Simulation summary

Ba2ErSbO6 (Fm-3m), at 600 K by r2SCAN meta-GGA -> lattice thermal conductivity 2.5 W m⁻¹ K⁻¹, κL (isotopically pure) 2.5 W m⁻¹ K⁻¹, phonon thermal conductivity κph in grains of size 100 nm 2.2 W m⁻¹ K⁻¹, lattice contribution to the thermal diffusivity 0.96 mm²/s, constant-volume volumetric heat capacity ρc_v 2.65 MJ/(m³ K), heat-capacity-weighted anharmonic phonon linewidth as a percentage of frequency 4.8
MgZnS2 (No. 33), T/K = 600 by r2SCAN meta-GGA -> lattice thermal conductivity 5.8 W m⁻¹ K⁻¹, κL (isotopically pure) 5.8 W m⁻¹ K⁻¹, phonon thermal conductivity κph in grains of size 100 nm 3.3 W m⁻¹ K⁻¹, lattice contribution to the thermal diffusivity 3.0 mm²/s, constant-volume volumetric heat capacity ρc_v 1.90 MJ/(m³ K), heat-capacity-weighted anharmonic phonon linewidth as a percentage of frequency 2.6